Simulation summary

r2SCAN+rVV10 predicts that C2/c CaGa4O7(100) on Fm-3m NiO(100) has an interfacial work of separation of 1.93 J/m2, a shortest distance across the interface of 1.94 Å and a dipole-induced potential shift at the interface of 1.39 eV.
r2SCAN predicts that a neutral Ca vacancy in Ca5Au3 in I4/mcm (site 4c at 0 0 0, Ca-rich) has a defect formation enthalpy ΔH_f of 1.15 eV.
DD-RSH-CAM predicts that interstitial H in Mg2TaN3 in C2/m has a transition level ε(+/0) measured from the VBM of 2.39 eV and a transition level ε(+/0) measured down from the CBM of 0.00 eV.
r2SCAN gives ordered Sn0.3Ge0.4Si0.3 in Imm2 (+1.5% equibiaxial strain in (001)) an energy relative to the unstrained structure of 3.955 meV atom⁻¹ and an average in-plane stress (σ_xx + σ_yy)/2 (tensile > 0) of 1.705 GPa.
r2SCAN+rVV10 predicts that RaMnSbF in P4/nmm has a hole effective mass in the ab plane of 0.39 m₀.
r2SCAN+U+rVV10 predicts that Ba5SrNd2Fe4O15 in Cc has a bulk modulus B of 101 GPa.
r2SCAN predicts that Pt4Si in P4/nmm has a volume of 15.4 Å3/atom.
r2SCAN+rVV10 predicts that Sn2P2S6 in R-3 has a heat of formation of -0.36 eV per atom.
r2SCAN predicts that Ni3SnSb5 in P2/m has a plasma frequency of 4.17 eV, a square root of the mean-square Fermi velocity of 6.41 ×10⁵ m/s, a product of electrical resistivity ρ and carrier mean free path λ of 19.6 ×10⁻¹⁶ Ω m², a minimum plasma frequency of 3.32 eV, a Drude plasma energy (maximum over directions) of 5.42 eV and a product of resistivity and electron mean free path along the most favourable axis of 12.6 ×10⁻¹⁶ Ω m².
rSCAN gives KBaSeI in P4/mmm a theoretical bandgap of 2.63 eV.
r2SCAN predicts that Ti5NbNi4 in P4/m has a bulk modulus B of 161 GPa.
r2SCAN + SOC gives electrons in BaHfSi3O9 in P-6c2 a thermopower S with 1e+18 carriers/cm³ at 900 K of -646 μV/K, a thermopower S with 1e+19 carriers/cm³ at 900 K of -450 μV/K, a thermopower S with 1e+20 carriers/cm³ at 900 K of -266 μV/K and a thermopower S with 1e+21 carriers/cm³ at 900 K of -128 μV/K.
r2SCAN gives LaZnSn in P63/mmc a thermal pressure coefficient along the a axis at 300 K of 2.3 MPa/K, a temperature derivative of thermal pressure in the b direction at 300 K of 2.3 MPa/K and a ∂P_c/∂T at constant strain at 300 K of 2.2 MPa/K.
r2SCAN+U predicts that CsLaCoO4 in P2_1/m has an energy above hull (E_hull) of 79 meV atom⁻¹ and a density of 4.74 g/cm³.
r2SCAN predicts that LaPd2GeSi in I4mm has a germanium 4s occupation number per atom of 1.3, an E_F-referenced center of mass of the occupied Ge 4s partial DOS of -8.94 eV, a germanium 4p occupation number per atom of 2.9, an E_F-referenced center of mass of the occupied Ge 4p partial DOS of -3.06 eV, a silicon 3p occupation number per atom of 2.8 and an E_F-referenced center of mass of the occupied Si 3p partial DOS of -3.28 eV.
r2SCAN gives BaCa(BO3)F in Cm a Raman shift Δν̃ of the most intense peak of 189 1/cm, a percentage of the total Raman spectral area in the strongest line of 14, a scattering efficiency of the most intense Raman band of 14 ×10⁻⁹ per cm per sr, a sum of the scattering efficiencies of all Raman lines of 100 ×10⁻⁹ per cm per sr and an average electronic dielectric constant of 2.81.
MACE-MPA-0 (machine-learned potential) predicts that PbZn3SSe3 in P3m1 has a lowest q = 0 optical phonon frequency ν_opt (minus sign if imaginary) of 13.01 1/cm.
HSE06 predicts that Ag2BiGaO4 in P-3m1 has a theoretical bandgap of 1.49 eV.
r2SCAN predicts that a dilute Cu solute in V9Fe3Ga4 in Pm has a Cu solution enthalpy of 0.28 eV, a Cu solution enthalpy at saturation of 0.31 eV, a V(cell with one Cu solute) − V(pristine cell) of -0.7 Å³ and an enthalpy of solution at saturation relative to that from the pure element of 0.02 eV.
r2SCAN gives Mg2MnAl3 in Cmcm a bulk modulus B of 71 GPa.
HSE06 gives MnTi4S8 in P-3m1 a theoretical minimum direct energy gap of 0.93 eV.
r2SCAN+rVV10 predicts that Fr2NaAlAs2 in Ibam has an energy above hull (E_hull) of 0.0 meV atom⁻¹, a density of 5.65 g/cm³ and a formation energy with SOC of -0.714 eV per atom.
r2SCAN predicts that VMn3Co4 in I4/mmm has a theoretical bandgap of 0.00 eV.
r2SCAN gives IrCuAu in P4/nmm a color coordinate L* of 86, an a* (CIELAB colour) of -1, a colour coordinate b* of 3 and a chroma in the CIE L*a*b* colour space of 3.